Calculated properties

With HSE06+SOC, we obtain for conduction-band electrons in bismuth indium sulfide Bi3In3S8 (R-3m) a Seebeck coefficient at 900 K (doping 1e+18 per cm³) of -9 μV/K, a Seebeck coefficient at 900 K (doping 1e+19 per cm³) of -9 μV/K, a Seebeck coefficient at 900 K (doping 1e+20 per cm³) of -8 μV/K and a Seebeck coefficient at 900 K (doping 1e+21 per cm³) of -4 μV/K. With r²SCAN+SOC, we obtain for electrons in MgZn2O3 (Immm) a Seebeck coefficient at 900 K (doping 1e+18 per cm³) of -468 μV/K, a Seebeck coefficient at 900 K (doping 1e+19 per cm³) of -273 μV/K and a Seebeck coefficient at 900 K (doping 1e+20 per cm³) of -108 μV/K. With HSE06+SOC, we obtain for conduction-band electrons in strontium calcium tungsten oxide Sr2CaWO6 (I4/m) a Seebeck coefficient at 900 K (doping 1e+18 per cm³) of -755 μV/K, a Seebeck coefficient at 900 K (doping 1e+19 per cm³) of -557 μV/K, a Seebeck coefficient at 900 K (doping 1e+20 per cm³) of -360 μV/K and a Seebeck coefficient at 900 K (doping 1e+21 per cm³) of -174 μV/K. Calculations on electrons in stibnite Sb2S3 (Pnma) with HSE06+SOC yield a Seebeck coefficient at 900 K (doping 1e+18 per cm³) of -640 μV/K, a Seebeck coefficient at 900 K (doping 1e+19 per cm³) of -442 μV/K, a Seebeck coefficient at 900 K (doping 1e+20 per cm³) of -245 μV/K and a Seebeck coefficient at 900 K (doping 1e+21 per cm³) of -69 μV/K. Calculations on conduction-band electrons in yavapaiite-type BaHfP2O8 with r²SCAN+SOC yield a Seebeck coefficient at 900 K (doping 1e+18 per cm³) of -748 μV/K, a Seebeck coefficient at 900 K (doping 1e+19 per cm³) of -550 μV/K, a Seebeck coefficient at 900 K (doping 1e+20 per cm³) of -352 μV/K and a Seebeck coefficient at 900 K (doping 1e+21 per cm³) of -156 μV/K. Calculations on holes in MgZn3S4 (I-42m) with HSE06+SOC yield a Seebeck coefficient at 900 K (doping 1e+18 per cm³) of 758 μV/K, a Seebeck coefficient at 900 K (doping 1e+19 per cm³) of 560 μV/K, a Seebeck coefficient at 900 K (doping 1e+20 per cm³) of 363 μV/K and a Seebeck coefficient at 900 K (doping 1e+21 per cm³) of 178 μV/K. Calculations on p-type carriers in C26H32N4O8Zn (P-1) with HSE06+SOC (remark: The holes are so heavy that they may hop rather than move in bands, which the calculation assumes) yield a Seebeck coefficient at 900 K (doping 1e+18 per cm³) of 700 μV/K, a Seebeck coefficient at 900 K (doping 1e+19 per cm³) of 501 μV/K, a Seebeck coefficient at 900 K (doping 1e+20 per cm³) of 301 μV/K and a Seebeck coefficient at 900 K (doping 1e+21 per cm³) of 76 μV/K. Calculations on p-type carriers in Bi2Si3O9 (P63/m) with r²SCAN+SOC yield a Seebeck coefficient at 900 K (doping 1e+18 per cm³) of 728 μV/K, a Seebeck coefficient at 900 K (doping 1e+19 per cm³) of 530 μV/K, a Seebeck coefficient at 900 K (doping 1e+20 per cm³) of 333 μV/K and a Seebeck coefficient at 900 K (doping 1e+21 per cm³) of 144 μV/K. With HSE06+SOC, we obtain for p-type carriers in calcium acetylide (CaC2) (I4/mmm) a Seebeck coefficient at 900 K (doping 1e+18 per cm³) of 769 μV/K, a Seebeck coefficient at 900 K (doping 1e+19 per cm³) of 571 μV/K, a Seebeck coefficient at 900 K (doping 1e+20 per cm³) of 373 μV/K and a Seebeck coefficient at 900 K (doping 1e+21 per cm³) of 183 μV/K. With r²SCAN+SOC, we obtain for electrons in Nb2Rh2GaSb (I-42d) (remark: The undoped crystal's own electrons and holes change the coefficient by 10 μV/K or more up to 10¹⁸ per cm³ at 600 K and up to 10¹⁹ at 900 K, and the second set's often at heavier doping and lower temperature too. Those values hang on the gap, and on giving electrons and holes the same relaxation time. HSE06 gives these bands a gap of 0.91 eV) a Seebeck coefficient at 900 K (doping 1e+18 per cm³) of -193 μV/K, a Seebeck coefficient at 900 K (doping 1e+19 per cm³) of -326 μV/K, a Seebeck coefficient at 900 K (doping 1e+20 per cm³) of -212 μV/K and a Seebeck coefficient at 900 K (doping 1e+21 per cm³) of -70 μV/K. With HSE06+SOC, we obtain for p-type carriers in scandium indium oxide ScInO3 (Pnma) a Seebeck coefficient at 900 K (doping 1e+18 per cm³) of 746 μV/K, a Seebeck coefficient at 900 K (doping 1e+19 per cm³) of 548 μV/K, a Seebeck coefficient at 900 K (doping 1e+20 per cm³) of 352 μV/K and a Seebeck coefficient at 900 K (doping 1e+21 per cm³) of 175 μV/K. Calculations on p-type carriers in TiYO3F (C2/m) with HSE06+SOC yield a Seebeck coefficient at 900 K (doping 1e+18 per cm³) of 864 μV/K, a Seebeck coefficient at 900 K (doping 1e+19 per cm³) of 666 μV/K, a Seebeck coefficient at 900 K (doping 1e+20 per cm³) of 468 μV/K and a Seebeck coefficient at 900 K (doping 1e+21 per cm³) of 269 μV/K. With r²SCAN+SOC, we obtain for holes in Ca2Zn2As3 (C2/m) (remark: The undoped crystal's own electrons and holes change the coefficient by 10 μV/K or more up to 10¹⁸ per cm³ at 600 K and up to 10¹⁹ at 900 K, and the second set's often at heavier doping and lower temperature too. Those values hang on the gap, and on giving electrons and holes the same relaxation time. r2SCAN usually makes a gap too narrow. HSE06 gives these bands a gap of 0.80 eV) a Seebeck coefficient at 900 K (doping 1e+18 per cm³) of 93 μV/K, a Seebeck coefficient at 900 K (doping 1e+19 per cm³) of 271 μV/K, a Seebeck coefficient at 900 K (doping 1e+20 per cm³) of 199 μV/K and a Seebeck coefficient at 900 K (doping 1e+21 per cm³) of 46 μV/K. Calculations on p-type carriers in C40 molybdenum disilicide with r²SCAN+SOC (remark: The undoped crystal's own electrons and holes change the coefficient by 10 μV/K or more up to 10¹⁹ per cm³ at 300 K, up to 10²⁰ at 600 K and up to 10²⁰ at 900 K, and the second set's often at heavier doping and lower temperature too. Those values hang on the gap, and on giving electrons and holes the same relaxation time. HSE06 gives these bands a gap of 0.54 eV) yield a Seebeck coefficient at 900 K (doping 1e+18 per cm³) of 33 μV/K, a Seebeck coefficient at 900 K (doping 1e+19 per cm³) of 52 μV/K, a Seebeck coefficient at 900 K (doping 1e+20 per cm³) of 165 μV/K and a Seebeck coefficient at 900 K (doping 1e+21 per cm³) of 115 μV/K. Calculations on conduction-band electrons in barium lutetium oxide Ba3Lu4O9 (R32) with r²SCAN+SOC yield a Seebeck coefficient at 900 K (doping 1e+18 per cm³) of -766 μV/K, a Seebeck coefficient at 900 K (doping 1e+19 per cm³) of -568 μV/K, a Seebeck coefficient at 900 K (doping 1e+20 per cm³) of -369 μV/K and a Seebeck coefficient at 900 K (doping 1e+21 per cm³) of -169 μV/K. Calculations on conduction-band electrons in MoY2SiO8 (I-4) with r²SCAN+SOC yield a Seebeck coefficient at 900 K (doping 1e+18 per cm³) of -785 μV/K, a Seebeck coefficient at 900 K (doping 1e+19 per cm³) of -587 μV/K, a Seebeck coefficient at 900 K (doping 1e+20 per cm³) of -388 μV/K and a Seebeck coefficient at 900 K (doping 1e+21 per cm³) of -191 μV/K.